Formula & Space group & Functional & Lowest Ce³⁺ 4f–5d absorption energy [eV] & Ce³⁺ 5d–4f emission energy [eV] \\
\hline
Ba1 Mg1 O7 Si2 Sr1 & P2$_{1}$ & r2SCAN+U ΔSCF, scaled to measurement & 3.82 & 3.67 \\